AgGeSeF [P4/nmm] / DFT-HSE06 / computed band gap 1.67 eV
Na2ZnSiO4 [Pc] / GW (G0W0 from r2SCAN) / computed band gap 6.51 eV
TiSn7O16 [Immm] / an optimally tuned hybrid with spin-orbit coupling / computed band gap 4.06 eV
cubic BN / GW (G0W0 from r2SCAN) / computed band gap 6.60 eV; vs lab value: band gap = 6.0 eV (cubic, uncertainty 0.5 eV, X-ray emission spectra)